Computed values

When orthorhombic AlLuNbZr (Pmm2) is calculated with PBE, the conventional cell volume (4 atoms) is 84.95 Å³ and the volume per atom is 21.24 Å³. We ran PET-MAD-S 1.6 (machine-learned potential) on monoclinic GaN3ScY (C2/m) and found that its conventional cell volume is 288.5 Å³, its number of atoms in the cell is 24 and its volume per atom is 12.02 Å³. We ran PBEsol on monoclinic HfO2 and found that its conventional cell volume is 135.4 Å³, its number of formula units Z is 4 and its volume per atom is 11.28 Å³. We ran PBEsol on rhombohedral CdCuSr2 (R3m) and found that its conventional cell volume (hexagonal axes, 12 atoms) is 410.1 Å³. When tetragonal Cu9K2S6 (P422) is calculated with r2SCAN, the conventional cell volume is 286.5 Å³, the number of atoms in the cell is 17 and the volume per atom is 16.85 Å³. We ran MACE-MPA-0+D3(BJ) (machine-learned potential) on Ba3SrTa2O9 (P-3m1) and found that its conventional cell volume is 236.0 Å³ and its number of atoms in the cell is 15. When rhombohedral AcSe2Tl (R-3m) is calculated with PBEsol, the conventional cell volume (hexagonal axes) is 394.8 Å³ and the number of formula units Z is 3. When orthorhombic CeGe3Ni (Fmm2) is calculated with r2SCAN (remark: doubtful), the conventional cell volume (Z = 4) is 367.7 Å³. We ran PET-OMAD-S (machine-learned potential) on Heusler AlPd2Sc (Fm-3m) and found that its conventional cell volume (Z = 4) is 250.6 Å³. We ran r²SCAN+rVV10 on orthorhombic BiCd2O6V (Cmc2_1) and found that its conventional cell volume is 553.2 Å³ and its number of atoms in the cell is 40. When monoclinic Nb2S9 (C2/c) is calculated with r²SCAN+D3(BJ), the conventional cell volume (44 atoms) is 980.0 Å³ and the volume per atom is 22.27 Å³. We ran r²SCAN+D4 on trigonal Bi3Cl9Ga2Te3 (P3m1) and found that its conventional cell volume (Z = 1) is 568.7 Å³. When hexagonal GaNaSSe (P-6m2) is calculated with PBE+D3(BJ), the conventional cell volume is 197.8 Å³, the number of atoms in the cell is 8 and the volume per atom is 24.72 Å³. When zinc-blende CuO is calculated with MACE-MPA-0 (machine-learned potential), the conventional cell volume (Z = 4) is 92.80 Å³ and the volume per atom is 11.60 Å³. When monoclinic LiNa3O12V4 (C2) is calculated with PBE+U, the conventional cell volume is 580.0 Å³ and the number of atoms in the cell is 40. When CaMgTl2I6 (Pm) is calculated with r²SCAN+rVV10, the conventional cell volume is 388.6 Å³ and the number of formula units Z is 1. When LiErGe (P-62m) is calculated with r2SCAN, the conventional cell volume is 177.5 Å³, the number of formula units Z is 3 and the volume per atom is 19.72 Å³. When tetragonal B2Fe5Y (P4/mmm) is calculated with r2SCAN, the conventional cell volume (8 atoms) is 100.9 Å³ and the volume per atom is 12.61 Å³. We ran Stillinger-Weber (force field) on rhombohedral CdS3Te2Zn4 (R3m) and found that its conventional cell volume (hexagonal axes) is 726.7 Å³ and its number of formula units Z is 3. We ran PBEsol on orthorhombic AsGa2P (Pmn2_1) and found that its conventional cell volume is 170.6 Å³ and its number of formula units Z is 2. When LiSbSe2 (R-3m) is calculated with vdW-DF3-opt1, the conventional cell volume (hexagonal axes, 12 atoms) is 270.2 Å³. We ran r²SCAN0 on rhombohedral Cd5PbSSe5 (R3) and found that its conventional cell volume (hexagonal axes) is 1058 Å³ and its number of formula units Z is 3. We ran PBE on cubic Ni3Sb4Th3 (I-43d) and found that its conventional cell volume is 895.6 Å³ and its number of formula units Z is 4. When orthorhombic HRb (Cmcm) is calculated with r2SCAN, the conventional cell volume (8 atoms) is 198.2 Å³.